First-principles data

## monolayer GeS on Ti(0001)
r²SCAN+rVV10 results
remark: the sheet didn't stay whole
unrelaxed work of separation W_sep: 5.25 J m-2
work function Φ of the contact: 4.63 eV
VL shift on addition of the two-dimensional layer: 0.227 eV